Simulation summary

Formula & Space group & Functional & Result \\
\hline
antiperovskite Y$_{3}$TlC & - & DFT (r2SCAN) & free-carrier plasma frequency 0.59 eV; rms electron group velocity at E$_{F}$ 2.52 ×10⁵ m/s; ρλ 381 ×10⁻¹⁶ Ω m² \\
LaRhSi & P4/nmm & DFT (r2SCAN) & free-carrier plasma frequency 1.01 eV; rms electron group velocity at E$_{F}$ 2.27 ×10⁵ m/s; ρλ 118 ×10⁻¹⁶ Ω m²; min. plasma freq. 0.82 eV; largest principal plasma frequency 1.09 eV; ρλ product along the best axis 111 ×10⁻¹⁶ Ω m² \\
orthorhombic Sc$_{6}$GeS$_{4}$ & Cmcm, orthorhombic & DFT (r2SCAN) & free-carrier plasma frequency 2.22 eV; rms electron group velocity at E$_{F}$ 2.77 ×10⁵ m/s; ρλ 30.4 ×10⁻¹⁶ Ω m²; min. plasma freq. 1.78 eV; largest principal plasma frequency 2.46 eV; ρλ product along the best axis 25.2 ×10⁻¹⁶ Ω m² \\
monoclinic Pd$_{2}$GaSb & P2$_{1}$/c, monoclinic & DFT (r2SCAN) & free-carrier plasma frequency 3.75 eV; rms electron group velocity at E$_{F}$ 5.79 ×10⁵ m/s; ρλ 21.4 ×10⁻¹⁶ Ω m²; min. plasma freq. 3.07 eV; largest principal plasma frequency 4.23 eV; ρλ product along the best axis 16.6 ×10⁻¹⁶ Ω m² \\
monoclinic Ti$_{3}$InN & C2/m, monoclinic & DFT (r2SCAN) & free-carrier plasma frequency 2.34 eV; rms electron group velocity at E$_{F}$ 2.30 ×10⁵ m/s; ρλ 22.1 ×10⁻¹⁶ Ω m²; min. plasma freq. 2.05 eV; largest principal plasma frequency 2.61 eV; ρλ product along the best axis 18.1 ×10⁻¹⁶ Ω m² \\
MgRhAuIn & P4mm & DFT (r2SCAN) & free-carrier plasma frequency 5.75 eV; rms electron group velocity at E$_{F}$ 7.97 ×10⁵ m/s; ρλ 12.5 ×10⁻¹⁶ Ω m²; min. plasma freq. 5.37 eV; largest principal plasma frequency 6.44 eV; ρλ product along the best axis 9.64 ×10⁻¹⁶ Ω m² \\
tetragonal Hf$_{9}$In$_{2}$Ga & P4/mmm, tetragonal & DFT (r2SCAN) & free-carrier plasma frequency 3.17 eV; rms electron group velocity at E$_{F}$ 3.31 ×10⁵ m/s; ρλ 17.1 ×10⁻¹⁶ Ω m²; min. plasma freq. 3.11 eV; largest principal plasma frequency 3.20 eV; ρλ product along the best axis 16.7 ×10⁻¹⁶ Ω m² \\
Co2Pd5Pt4 & P2/m & DFT (r2SCAN) & free-carrier plasma frequency 4.44 eV; rms electron group velocity at E$_{F}$ 3.45 ×10⁵ m/s; ρλ 10.6 ×10⁻¹⁶ Ω m²; min. plasma freq. 3.38 eV; largest principal plasma frequency 5.88 eV; ρλ product along the best axis 6.27 ×10⁻¹⁶ Ω m² \\
tetragonal Sr$_{2}$Ag$_{4}$InGe$_{3}$ & P$\bar{4}$m2, tetragonal & DFT (r2SCAN) & free-carrier plasma frequency 4.82 eV; rms electron group velocity at E$_{F}$ 7.05 ×10⁵ m/s; ρλ 15.3 ×10⁻¹⁶ Ω m²; min. plasma freq. 3.96 eV; largest principal plasma frequency 5.20 eV; ρλ product along the best axis 13.1 ×10⁻¹⁶ Ω m² \\
tetragonal BaRhIn$_{5}$ & P4/mmm, tetragonal & DFT (r2SCAN) & free-carrier plasma frequency 4.53 eV; rms electron group velocity at E$_{F}$ 7.74 ×10⁵ m/s; ρλ 19.2 ×10⁻¹⁶ Ω m²; min. plasma freq. 3.78 eV; largest principal plasma frequency 4.87 eV; ρλ product along the best axis 16.6 ×10⁻¹⁶ Ω m² \\
tetragonal CoIrGe$_{4}$ & P4/mmm, tetragonal & DFT (r2SCAN) & free-carrier plasma frequency 5.12 eV; rms electron group velocity at E$_{F}$ 6.47 ×10⁵ m/s; ρλ 12.9 ×10⁻¹⁶ Ω m²; min. plasma freq. 4.64 eV; largest principal plasma frequency 5.35 eV; ρλ product along the best axis 11.8 ×10⁻¹⁶ Ω m² \\
BaSr3Pd & Pmn21 & r²SCAN+rVV10 & free-carrier plasma frequency 1.70 eV; rms electron group velocity at E$_{F}$ 2.87 ×10⁵ m/s; ρλ 53.1 ×10⁻¹⁶ Ω m²; largest principal plasma frequency 2.06 eV; ρλ product along the best axis 36.9 ×10⁻¹⁶ Ω m² \\
monoclinic Ca$_{8}$Mg$_{2}$Ir & C2/m, monoclinic & DFT (r2SCAN) & free-carrier plasma frequency 2.80 eV; rms electron group velocity at E$_{F}$ 3.40 ×10⁵ m/s; ρλ 23.3 ×10⁻¹⁶ Ω m²; min. plasma freq. 2.59 eV; largest principal plasma frequency 3.08 eV; ρλ product along the best axis 19.2 ×10⁻¹⁶ Ω m² \\
orthorhombic CaPt$_{2}$Al$_{4}$ & Pnma, orthorhombic & DFT (r2SCAN) & free-carrier plasma frequency 4.21 eV; rms electron group velocity at E$_{F}$ 5.89 ×10⁵ m/s; ρλ 17.3 ×10⁻¹⁶ Ω m²; min. plasma freq. 2.14 eV; largest principal plasma frequency 6.12 eV; ρλ product along the best axis 8.81 ×10⁻¹⁶ Ω m² \\
Pd7AuAs2 & I4/mmm & DFT (r2SCAN) & free-carrier plasma frequency 4.64 eV; rms electron group velocity at E$_{F}$ 5.11 ×10⁵ m/s; ρλ 13.8 ×10⁻¹⁶ Ω m²; min. plasma freq. 4.43 eV; largest principal plasma frequency 5.02 eV; ρλ product along the best axis 12.3 ×10⁻¹⁶ Ω m² \\
monoclinic FeCoP$_{4}$ & P2/m, monoclinic & DFT (r2SCAN) & free-carrier plasma frequency 2.20 eV; rms electron group velocity at E$_{F}$ 4.37 ×10⁵ m/s; ρλ 47.2 ×10⁻¹⁶ Ω m²; min. plasma freq. 0.41 eV; largest principal plasma frequency 3.42 eV; ρλ product along the best axis 19.6 ×10⁻¹⁶ Ω m² \\
tetragonal Y$_{2}$Ru$_{5}$GeB$_{2}$ & P4/mbm, tetragonal & DFT (r2SCAN) & free-carrier plasma frequency 3.62 eV; rms electron group velocity at E$_{F}$ 3.12 ×10⁵ m/s; ρλ 13.9 ×10⁻¹⁶ Ω m²; min. plasma freq. 2.84 eV; largest principal plasma frequency 4.81 eV; ρλ product along the best axis 9.58 ×10⁻¹⁶ Ω m² \\
LaAgBiO & P4/nmm & DFT (r2SCAN) & free-carrier plasma frequency 4.13 eV; rms electron group velocity at E$_{F}$ 7.53 ×10⁵ m/s; ρλ 22.9 ×10⁻¹⁶ Ω m²; min. plasma freq. 0.41 eV; largest principal plasma frequency 5.05 eV; ρλ product along the best axis 15.4 ×10⁻¹⁶ Ω m² \\
HfTa2Fe9 & R-3m & DFT (r2SCAN) & free-carrier plasma frequency 2.66 eV; rms electron group velocity at E$_{F}$ 2.68 ×10⁵ m/s; ρλ 20.0 ×10⁻¹⁶ Ω m²; min. plasma freq. 2.21 eV; largest principal plasma frequency 2.86 eV; ρλ product along the best axis 17.4 ×10⁻¹⁶ Ω m² \\
tetragonal ZrRu$_{2}$IrB & P4/mmm, tetragonal & DFT (r2SCAN) & free-carrier plasma frequency 4.10 eV; rms electron group velocity at E$_{F}$ 5.72 ×10⁵ m/s; ρλ 17.0 ×10⁻¹⁶ Ω m²; min. plasma freq. 3.68 eV; largest principal plasma frequency 4.29 eV; ρλ product along the best axis 15.7 ×10⁻¹⁶ Ω m² \\
CoPd8Zn2 & C2/m & DFT (r2SCAN) & free-carrier plasma frequency 3.88 eV; rms electron group velocity at E$_{F}$ 3.79 ×10⁵ m/s; ρλ 15.8 ×10⁻¹⁶ Ω m²; min. plasma freq. 3.60 eV; largest principal plasma frequency 4.37 eV; ρλ product along the best axis 14.7 ×10⁻¹⁶ Ω m² \\
SrLaAuGe & F-43m & DFT (r2SCAN) & free-carrier plasma frequency 1.09 eV; rms electron group velocity at E$_{F}$ 4.69 ×10⁵ m/s; ρλ 213 ×10⁻¹⁶ Ω m² \\
Mn4As3 & C2/m & DFT (r2SCAN) & free-carrier plasma frequency 2.11 eV; rms electron group velocity at E$_{F}$ 3.25 ×10⁵ m/s; ρλ 39.3 ×10⁻¹⁶ Ω m²; min. plasma freq. 1.69 eV; largest principal plasma frequency 2.72 eV; ρλ product along the best axis 25.3 ×10⁻¹⁶ Ω m² \\
Zr2Ta4Al3C3 & C2/c & DFT (r2SCAN) & free-carrier plasma frequency 2.76 eV; rms electron group velocity at E$_{F}$ 3.55 ×10⁵ m/s; ρλ 24.9 ×10⁻¹⁶ Ω m²; min. plasma freq. 1.95 eV; largest principal plasma frequency 3.21 eV; ρλ product along the best axis 19.7 ×10⁻¹⁶ Ω m² \\
Ca2IrZn3 & R-3m & DFT (r2SCAN) & free-carrier plasma frequency 4.36 eV; rms electron group velocity at E$_{F}$ 4.75 ×10⁵ m/s; ρλ 13.0 ×10⁻¹⁶ Ω m²; min. plasma freq. 4.18 eV; largest principal plasma frequency 4.44 eV; ρλ product along the best axis 12.5 ×10⁻¹⁶ Ω m² \\
monoclinic Pd$_{8}$Ga$_{2}$Se & C2/m, monoclinic & DFT (r2SCAN) & free-carrier plasma frequency 3.65 eV; rms electron group velocity at E$_{F}$ 4.49 ×10⁵ m/s; ρλ 17.8 ×10⁻¹⁶ Ω m²; min. plasma freq. 2.95 eV; largest principal plasma frequency 4.52 eV; ρλ product along the best axis 12.6 ×10⁻¹⁶ Ω m² \\
tetragonal Ba$_{2}$CaCu$_{2}$ & P4/mbm, tetragonal & DFT (r2SCAN) & free-carrier plasma frequency 2.40 eV; rms electron group velocity at E$_{F}$ 3.64 ×10⁵ m/s; ρλ 32.2 ×10⁻¹⁶ Ω m²; min. plasma freq. 2.37 eV; largest principal plasma frequency 2.41 eV; ρλ product along the best axis 31.6 ×10⁻¹⁶ Ω m² \\
tetragonal YPdPt$_{2}$ & P4/mmm, tetragonal & DFT (r2SCAN) & free-carrier plasma frequency 4.77 eV; rms electron group velocity at E$_{F}$ 4.92 ×10⁵ m/s; ρλ 12.2 ×10⁻¹⁶ Ω m²; min. plasma freq. 4.28 eV; largest principal plasma frequency 4.99 eV; ρλ product along the best axis 11.2 ×10⁻¹⁶ Ω m² \\
Co3Ir2Pt2 & C2/m & DFT (r2SCAN) & free-carrier plasma frequency 4.00 eV; rms electron group velocity at E$_{F}$ 3.11 ×10⁵ m/s; ρλ 10.8 ×10⁻¹⁶ Ω m²; min. plasma freq. 3.88 eV; largest principal plasma frequency 4.22 eV; ρλ product along the best axis 10.0 ×10⁻¹⁶ Ω m² \\
tetragonal Rh$_{2}$Ga & I4/mmm, tetragonal & DFT (r2SCAN) & free-carrier plasma frequency 5.46 eV; rms electron group velocity at E$_{F}$ 3.60 ×10⁵ m/s; ρλ 7.24 ×10⁻¹⁶ Ω m²; min. plasma freq. 4.32 eV; largest principal plasma frequency 5.95 eV; ρλ product along the best axis 6.25 ×10⁻¹⁶ Ω m² \\
tetragonal Sr$_{2}$PdCuN & P4/mmm, tetragonal & DFT (r2SCAN) & free-carrier plasma frequency 1.32 eV; rms electron group velocity at E$_{F}$ 2.70 ×10⁵ m/s; ρλ 83.3 ×10⁻¹⁶ Ω m²; min. plasma freq. 1.03 eV; largest principal plasma frequency 1.75 eV; ρλ product along the best axis 49.1 ×10⁻¹⁶ Ω m² \\
CeCo4B4-type erbium rhodium boride & - & DFT (r2SCAN) & free-carrier plasma frequency 3.80 eV; rms electron group velocity at E$_{F}$ 3.70 ×10⁵ m/s; ρλ 13.6 ×10⁻¹⁶ Ω m²; min. plasma freq. 3.32 eV; largest principal plasma frequency 4.02 eV; ρλ product along the best axis 12.7 ×10⁻¹⁶ Ω m² \\